First-principles data

| crystal | space group | theory | lightness in the CIE L*a*b* color space | a* (CIELAB colour) | CIE 1976 b* coordinate | C* (CIELAB color) |
|---|---|---|---|---|---|---|
| SrMg2Ag4 | I4/mmm, #139 | r2SCAN meta-GGA | 90 | 0.00 | 7 | 7 |